Simulation summary

CSiO4 [F-43m] by PBE+rVV10L → unit cell volume (Z = 4) 323.9 Å³, volume per atom 13.50 Å³
BaCaCdTe3 [Cmcm] by SevenNet-l3i5 (machine-learned potential) → unit cell volume (Z = 4) 861.3 Å³
ordered Cd0.5Hg0.5V2O4 [F-43m] by SevenNet-l3i5 (machine-learned potential) (remark: not the ground state) → unit cell volume 704.0 Å³, number of atoms in the cell 56, volume per atom 12.57 Å³
BaYCo4P4 [P4/mmm] by DFT (PBEsol) → unit cell volume 151.2 Å³, number of atoms in the cell 10
Co2NiGa3 [P-3m1] by r2SCAN meta-GGA → unit cell volume (Z = 1) 70.92 Å³
SnSi11 [Cm] by DFT (PBEsol) → unit cell volume (Z = 2) 505.1 Å³
GaBO2Te [C2] by r2SCAN meta-GGA → unit cell volume (20 atoms) 399.6 Å³, volume per atom 19.98 Å³
chalcopyrite CuInSe2 [I-42d] by PET-MAD-S 1.6 (machine-learned potential) → unit cell volume 393.4 Å³, number of atoms in the cell 16
Pt3Pd3Ag3In2Si [Cmm2] by DFT (PBEsol) → unit cell volume 381.2 Å³, number of formula units Z 2
K2MnH6 [Fm-3m] by PET-OMat-S (machine-learned potential) → unit cell volume 555.2 Å³, number of formula units Z 4
VAu2 [I4/mmm] by DFT-LDA (remark: not the ground state) → unit cell volume 93.13 Å³, number of formula units Z 2
MnIr4Ge [P-3m1] by r2SCAN meta-GGA → unit cell volume (Z = 1) 84.90 Å³
AcZr2N3 [P-3m1] by r2SCAN meta-GGA → unit cell volume 85.92 Å³, number of formula units Z 1
NaLi2Sb [Fm-3m] by DFT-LDA → unit cell volume 293.1 Å³, number of atoms in the cell 16, volume per atom 18.32 Å³
Y2RuZnC [P4/mmm] by DFT (PBEsol) → unit cell volume (Z = 1) 92.25 Å³
Sr2MnAs2 [Cmc2_1] by r2SCAN meta-GGA → unit cell volume 559.0 Å³, number of atoms in the cell 20
Pb2SSe [R-3m] by DFT (PBE) → unit cell volume (hexagonal axes) 342.6 Å³, number of atoms in the cell 12
(N2O)(PF5)7 [P3m1] by r2SCAN+rVV10 → unit cell volume 592.2 Å³, number of formula units Z 1
ZrAuGa [F-43m] by r2SCAN+rVV10 → unit cell volume 243.9 Å³, number of atoms in the cell 12
BaIn2Te4 [P4/nbm] by WC → unit cell volume (14 atoms) 512.9 Å³
MgHgTe2 [Pmn21] by HSE06 hybrid DFT → unit cell volume 276.2 Å³, number of formula units Z 2, volume per atom 34.53 Å³
Ti4NbN5 [Fmmm] by DFT (PBEsol) → unit cell volume 383.3 Å³, number of atoms in the cell 40, volume per atom 9.583 Å³
RbAgO2 [Cmcm] by DFT (PBEsol) → unit cell volume 335.9 Å³, number of formula units Z 4
ScLaSe3 [P2_1/m] by DFT (PBEsol) → unit cell volume 261.2 Å³, number of formula units Z 2